DFT results

| Compound | Space group | Theory | Result |
|---|---|---|---|
| orthorhombic Y₃Ga₄Al₄ | Immm | DFT (r2SCAN) | unit cell volume 436.9 Å³; number of atoms in the cell 22 |
| orthorhombic Ca₃Ga₈ | Immm | DFT (r2SCAN) | unit cell volume (22 atoms) 467.1 Å³; volume per atom 21.23 Å³ |
| InS | I4/mcm | DFT-PBEsol | unit-cell volume (16 atoms) 386.8 Å³; volume per atom 24.17 Å³ |
| β-mercuric sulfide | - | DFT (LDA) | unit cell volume (Z = 4) 198.3 Å³; volume per atom 24.79 Å³ |